According to r²SCAN, TiPd9Zn2 in P4/mmm has a NN Pd–Zn separation of 2.71 Å, a NN Pd–Pd separation of 2.73 Å and a NN Ti–Pd separation of 2.73 Å. At the r²SCAN level, orthorhombic Li₂ScO₂F in Pmmn shows a NN Li–F separation of 1.99 Å and a NN Sc–O separation of 2.04 Å. At the r²SCAN+rVV10 level, monoclinic La₆PtSe₃S₂ in C2/m shows a NN La–Pt separation of 2.90 Å, a NN La–S separation of 2.93 Å and a NN La–Se separation of 3.03 Å. According to r²SCAN, orthorhombic Y₂Pd₅Pt₅ in Pmmm has a NN Pd–Pt separation of 2.63 Å, a NN Pt–Pt separation of 2.63 Å and a NN Y–Pd separation of 3.02 Å. According to r²SCAN, tetragonal Ba₅CaMg₄ in P4/mmm has a NN Ba–Mg separation of 3.76 Å and a NN Ba–Ca separation of 4.25 Å. According to r²SCAN, cubic AgSeF₆ in Fm3̄m has a NN Se–F separation of 1.86 Å and a NN Ag–F separation of 2.28 Å. At the r²SCAN+rVV10 level, CsPb3Cl7 in C2/m shows a NN Pb–Cl separation of 2.85 Å and a NN Cs–Cl separation of 3.33 Å. At the r²SCAN level, monoclinic La₆CoPd₂Pt in P2₁/c shows a NN La–Co separation of 2.62 Å, a NN La–Pt separation of 2.88 Å and a NN La–Pd separation of 2.97 Å. At the r²SCAN+rVV10 level, monoclinic yttrium chloride (YCl₃) in C2/m shows a NN Y–Cl separation of 2.64 Å. According to r²SCAN, cubic AgMn₂S₄ in Fd3̄m has a NN Mn–S separation of 2.42 Å and a NN Ag–S separation of 2.45 Å. At the r²SCAN level, tetragonal La₂CuCdAs₂O₂ in P4̄m2 shows a NN La–O separation of 2.38 Å, a NN Cd–As separation of 2.63 Å and a NN Cu–As separation of 2.63 Å. According to r²SCAN+rVV10, monoclinic NaIn₂PaSe₄ in P2/m has a NN Pa–Se separation of 2.70 Å, a NN Na–Se separation of 2.94 Å and a NN In–Se separation of 3.11 Å.